{"compound": "Ti2Nb2B3", "space_group": "R-3m", "method": "DFT-r2SCAN", "volume of the unit cell (hexagonal axes) [Å³]": 274.3, "number of atoms in the cell": 21, "volume per atom [Å³]": 13.06}